AgIn in Cmcm | r2SCAN+rVV10 | signed spin polarisation of the current (majority +, minority −): 0.00 % | root mean square Fermi velocity: 12.57 10⁵ m/s | minimum plasma frequency over all directions: 6.85 eV | ρ0λ: 11.1 10⁻¹⁶ Ω m² | best-axis ρλ product: 10.2 10⁻¹⁶ Ω m² | product of bulk resistivity and mean free path along the least favourable axis: 13.4 10⁻¹⁶ Ω m²